DFT results

Pb2NiN2 (I4/mmm) was studied in MACE-MPA-0 (machine-learned potential), where its unit cell volume (10 atoms) equals 168.1 Å³.

Within r2SCAN, Co3NiB2 (Fmm2) is found to have a unit cell volume of 207.1 Å³ and a number of atoms in the cell of 24.